Simulation summary

monoclinic C4H5DyN2O7S (P2_1/c, #14) by r2SCAN+rVV10 => minimum O–H interatomic distance 0.98 Å, minimum N–H interatomic distance 1.01 Å, minimum C–H interatomic distance 1.07 Å, minimum C–O interatomic distance 1.26 Å, minimum C–N interatomic distance 1.32 Å, dNN(C–C) 1.37 Å
orthorhombic CuInSSe (I2_12_12_1, #24) by r²SCAN => minimum optical phonon frequency ω_min at the Γ point (imaginary modes negative) 61.90 cm-1, average κL at 300 K 6.065 W m-1 K-1, average κL at 300 K (isotopically pure) 6.097 W m-1 K-1
Ta6Ga5 (P63/mmc), (10-11) surface by r²SCAN => surface energy per unit area 2.14 J/m²
cubic Mg6MnO8 (Fm-3m, #225) by PBEsol+U (remark: without LO-TO splitting) => highest phonon wavenumber at q = 0 (without LO–TO splitting) 592 cm-1
cubic sodium tetrathioarsenate (I-43m, #217) by HSE => E_f -0.86 eV atom⁻¹
HfZr2Ir3 (Immm) by r²SCAN => electric field gradient Vzz at Hf -6.39 ×10²¹ V/m², Hf quadrupolar coupling constant CQ (absolute value) 521 MHz, max. NQR freq. (Hf) 110 MHz, electric field gradient Vzz at Zr 2.79 ×10²¹ V/m², (Vxx − Vyy)/Vzz at the Zr site 0.94
fergusonite praseodymium orthoniobate, electrons by HSE => Seebeck coefficient S at T = 300 K and doping concentration 1e+18 cm⁻³ -547 uV/K, Seebeck coefficient S at T = 300 K and doping concentration 1e+19 cm⁻³ -352 uV/K, Seebeck coefficient S at T = 300 K and doping concentration 1e+20 cm⁻³ -185 uV/K, Seebeck coefficient S at T = 300 K and doping concentration 1e+21 cm⁻³ -92 uV/K
orthorhombic Cu3TiTe2Se2 (Cmm2, #35) by r²SCAN => electric field gradient Vzz at Ti 0.24 ×10²¹ V/m², (Vxx − Vyy)/Vzz at the Ti site 0.79, Ti quadrupolar coupling constant CQ (absolute value) 1.45 MHz, max. NQR freq. (Ti) 0.290 MHz, electric field gradient Vzz at Te 22.8 ×10²¹ V/m², (Vxx − Vyy)/Vzz at the Te site 0.96
tetragonal yttrium oxide iodide (P4/nmm, #129) by HSE => calculated E_gap 4.43 eV
monoclinic germanium monophosphide, carbon at the phosphorus position, Wyckoff position 4i (0.34, 0, 0.32), at the chemical potential limit that most favours the defect by r2SCAN+rVV10 with HSE06 band edges => formation energy in the +1 charge state with the Fermi level at the valence band maximum 3.20 eV, formation energy in the 0 charge state with the Fermi level at the valence band maximum 2.42 eV, formation energy in the -1 charge state with the Fermi level at the valence band maximum 2.74 eV
B-type scandium sesquioxide (C2/m, #12), (100)-oriented surface, half a layer of O termination above ScO, from the bulk band edges by HSE => CBM depth below vacuum 2.58 eV
monoclinic lithium indium pyrophosphate (P2_1, #4) by r²SCAN => root-mean-square displacement of lithium atoms along a at 298 K 0.130 Å, √⟨u_b²⟩ of Li at 298 K 0.113 Å, u_rms of Li along c at 298 K 0.129 Å, root-mean-square displacement of indium atoms along a at 298 K 0.077 Å, √⟨u_b²⟩ of In at 298 K 0.071 Å, u_rms of In along c at 298 K 0.077 Å